Crystal; Space group; Theory; Remark; Result; experiment
a-HfSiO4–crystalline Ag3Pt interface, with 2 O/nm² at the interface; -; r2SCAN; a learned potential made the glass; "vacuum WF of the gate electrode with the dielectric removed 5.474 eV; work per unit area to separate the interface without relaxation 1.027 J/m²"; -
Zn3Sn; P-1; r2SCAN; -; D(EF) with spin-orbit interaction 0.25 per eV per atom; -
Ba(NO2)2·H2O; P6_5; r2SCAN; -; "E above hull 103 meV per atom; crystal binding energy relative to isolated atoms 4.17 eV atom⁻¹; ρ 3.22 g/cm3"; density = 3.18 g/cm³ (hexagonal, 298 K)
La2SnI8; C2/m; r²SCAN+rVV10 shifted to the HSE06 gap; -; "n(589 nm) at 36° from c 2.37; index of refraction along b at a wavelength of 589 nm 2.57; refractive index at 589 nm for light polarized at 40° to a 2.65"; -